DFT results

## Y₆PdAl [I4/mmm]
DFT (r2SCAN) results
orbital-resolved DOS at E_F for Y 4d (eV⁻¹ per Y atom): 0.74
orbital-resolved DOS at E_F for Pd 4d (eV⁻¹ per Pd atom): 0.32
orbital-resolved DOS at E_F for Al 3p (eV⁻¹ per Al atom): 0.40

## Zr₁₀CrSb₅ [I422]
DFT (r2SCAN) results
orbital-resolved DOS at E_F for Zr 4d (eV⁻¹ per Zr atom): 0.87
orbital-resolved DOS at E_F for Cr 3d (eV⁻¹ per Cr atom): 0.74
orbital-resolved DOS at E_F for Sb 5s (eV⁻¹ per Sb atom): 0.012
orbital-resolved DOS at E_F for Sb 5p (eV⁻¹ per Sb atom): 0.096

## MnNp2N3 [Immm]
DFT (r2SCAN) results
orbital-resolved DOS at E_F for Mn 3d (eV⁻¹ per Mn atom): 0.19
orbital-resolved DOS at E_F for Np 6d (eV⁻¹ per Np atom): 0.11
orbital-resolved DOS at E_F for Np 5f (eV⁻¹ per Np atom): 0.62
orbital-resolved DOS at E_F for N 2p (eV⁻¹ per N atom): 0.028

## Ta₂Ni₃Pt₄ [C2/m]
DFT (r2SCAN) results
orbital-resolved DOS at E_F for Ta 5d (eV⁻¹ per Ta atom): 0.58
orbital-resolved DOS at E_F for Ni 3d (eV⁻¹ per Ni atom): 0.71
orbital-resolved DOS at E_F for Pt 5d (eV⁻¹ per Pt atom): 0.32

## Zr2Cr4Co3C3 [C2/c]
DFT (r2SCAN) results
orbital-resolved DOS at E_F for Zr 4d (eV⁻¹ per Zr atom): 0.44
orbital-resolved DOS at E_F for Cr 3d (eV⁻¹ per Cr atom): 0.76
orbital-resolved DOS at E_F for Co 3d (eV⁻¹ per Co atom): 0.82
orbital-resolved DOS at E_F for C 2p (eV⁻¹ per C atom): 0.096

## Na₃Pu₂VSe₆ [C2/m]
DFT (r2SCAN) results
orbital-resolved DOS at E_F for Pu 6d (eV⁻¹ per Pu atom): 0.036
orbital-resolved DOS at E_F for Pu 5f (eV⁻¹ per Pu atom): 0.58
orbital-resolved DOS at E_F for V 3d (eV⁻¹ per V atom): 0.48
orbital-resolved DOS at E_F for Se 4p (eV⁻¹ per Se atom): 0.053

## LaMgZn2Ga2 [P-3m1]
DFT (r2SCAN) results
orbital-resolved DOS at E_F for La 5d (eV⁻¹ per La atom): 0.81
orbital-resolved DOS at E_F for La 4f (eV⁻¹ per La atom): 0.12
orbital-resolved DOS at E_F for Zn 3d (eV⁻¹ per Zn atom): 0.014
orbital-resolved DOS at E_F for Ga 4s (eV⁻¹ per Ga atom): 0.018
orbital-resolved DOS at E_F for Ga 4p (eV⁻¹ per Ga atom): 0.55

## NbWIrPt [Pmmm]
DFT (r2SCAN) results
orbital-resolved DOS at E_F for Nb 4d (eV⁻¹ per Nb atom): 0.46
orbital-resolved DOS at E_F for W 5d (eV⁻¹ per W atom): 0.67
orbital-resolved DOS at E_F for Ir 5d (eV⁻¹ per Ir atom): 0.26
orbital-resolved DOS at E_F for Pt 5d (eV⁻¹ per Pt atom): 0.20

## GaHf4S8 [R-3m]
DFT (r2SCAN) results
orbital-resolved DOS at E_F for Ga 4s (eV⁻¹ per Ga atom): 0.030
orbital-resolved DOS at E_F for Ga 4p (eV⁻¹ per Ga atom): 0.042
orbital-resolved DOS at E_F for Hf 5d (eV⁻¹ per Hf atom): 0.74
orbital-resolved DOS at E_F for S 3p (eV⁻¹ per S atom): 0.092

## Hf₃VIn₂C₂ [P3m1]
DFT (r2SCAN) results
orbital-resolved DOS at E_F for Hf 5d (eV⁻¹ per Hf atom): 0.33
orbital-resolved DOS at E_F for V 3d (eV⁻¹ per V atom): 1.18
orbital-resolved DOS at E_F for In 5s (eV⁻¹ per In atom): 0.023
orbital-resolved DOS at E_F for In 5p (eV⁻¹ per In atom): 0.13
orbital-resolved DOS at E_F for C 2p (eV⁻¹ per C atom): 0.044

## Sr₂PdIn₃ [P6₃/mmc]
DFT (r2SCAN) results
orbital-resolved DOS at E_F for Sr 4d (eV⁻¹ per Sr atom): 0.39
orbital-resolved DOS at E_F for Pd 4d (eV⁻¹ per Pd atom): 0.22
orbital-resolved DOS at E_F for In 5s (eV⁻¹ per In atom): 0.059
orbital-resolved DOS at E_F for In 5p (eV⁻¹ per In atom): 0.42

## LaRh₃GeB [Cmcm]
DFT (r2SCAN) results
orbital-resolved DOS at E_F for La 5d (eV⁻¹ per La atom): 0.31
orbital-resolved DOS at E_F for La 4f (eV⁻¹ per La atom): 0.052
orbital-resolved DOS at E_F for Rh 4d (eV⁻¹ per Rh atom): 0.23
orbital-resolved DOS at E_F for Ge 4s (eV⁻¹ per Ge atom): 0.013
orbital-resolved DOS at E_F for Ge 4p (eV⁻¹ per Ge atom): 0.26
orbital-resolved DOS at E_F for B 2p (eV⁻¹ per B atom): 0.16